orthorhombic InTi3 [Cmcm]; r2SCAN; cell volume V (16 atoms) 288.1 Å³
monoclinic Al3Ga5N8 [Cm]; PBEsol; unit cell volume 352.9 Å³; number of atoms in the cell 32